SrAl2O4 [P21], -0.5% biaxial strain in the (010) plane
functional: PBEsol
median energy of optical excitations: 10.60 eV
E_strain: 0.399 meV/atom
mean in-plane stress σ_∥ (positive = tensile): -0.750 GPa

reidite (zirconium(IV) silicate) [I4₁/a], at p = 16 GPa
functional: PBEsol
median energy of optical excitations: 9.716 eV

cubic Sr₄Ga₆O₁₂S [I4̄3m]
functional: PBEsol
median energy of optical excitations: 8.519 eV

4H-germanium [P6₃/mmc]
functional: MVS
median energy of optical excitations: 4.228 eV

orthorhombic PbBF₅ [Pmn2₁], lattice fixed to that of BaBF₅
functional: HSE06+BSE
median energy of optical excitations: 8.052 eV

cubic CaHF (calcium fluoride hydride) [F4̄3m]
functional: r2SCAN
median energy of optical excitations: 9.298 eV

CdPb3SSe3 [Imm2], Imm2 order with 50% unlike pairs
functional: HSE06
median energy of optical excitations: 3.352 eV

trigonal Ag₂InGaO₄ [P3̄m1]
functional: r2SCAN
median energy of optical excitations: 5.573 eV

Pb3SnSe2Te2 [Cm]
functional: PBEsol
median energy of optical excitations: 1.913 eV

monoclinic Pb₃Te₂Br₂ [C2/m], -0.75% biaxial strain parallel to (001)
functional: r2SCAN
median energy of optical excitations: 3.341 eV
E_strain: 0.764 meV/atom
mean in-plane stress σ_∥ (positive = tensile): -0.399 GPa